| Crystal | Symmetry | Functional | Mean field temperature without 4f moments [K] | Curie Weiss temperature without 4f moments [K] | Magnon bandwidth [meV] | Fastest magnon speed [km/s] |
|---|---|---|---|---|---|---|
| Sm2Mn3Sb4S12 | #2 | r2SCAN | 203 | -214 | 21 | 8.0 |